1. Na2Li(NO3)3 (space group Cc): r2SCAN meta-GGA volume of the conventional unit cell (Z = 4) 679.8 Å³, volume per atom 11.33 Å³
2. fergusonite lutetium orthoniobate: DFT (PBEsol) volume of the conventional unit cell 280.7 Å³, number of atoms in the cell 24
3. zinc antimonate (space group P4_2/mnm): DFT (PBEsol) volume of the conventional unit cell (Z = 2) 205.9 Å³
4. Na2CO3 (space group C2/m): MACE-MPA-0 (machine-learned potential) volume of the conventional unit cell (24 atoms) 294.0 Å³
5. Al6TeSe5 (space group C2/m): HISS volume of the conventional unit cell 497.1 Å³, number of formula units Z 2, volume per atom 20.71 Å³
6. Re3NbS5Se3 (space group P3m1): r2SCAN+D3(BJ) volume of the conventional unit cell 231.6 Å³, number of atoms in the cell 12
7. Sn4C3Ge (space group P3m1): DFT-LDA volume of the conventional unit cell 141.8 Å³, number of atoms in the cell 8
8. cesium iridium hydride Cs3IrH6 (space group Fm-3m): r2SCAN meta-GGA volume of the conventional unit cell 752.8 Å³, number of formula units Z 4
9. ZnTi(BO3)2 (space group R-3): HSE06 hybrid DFT volume of the conventional unit cell (hexagonal axes) 274.2 Å³, number of formula units Z 3
10. PbCoSiO4 (space group P6_3): r2SCAN+U volume of the conventional unit cell 612.4 Å³, number of formula units Z 6
11. calcium nickel oxide CaNi2O4 (space group I4_1/a): DFT (PBEsol) volume of the conventional unit cell (28 atoms) 297.2 Å³
12. Cs2Au2Te5Se (space group C2): r2SCAN meta-GGA volume of the conventional unit cell 778.0 Å³, number of formula units Z 2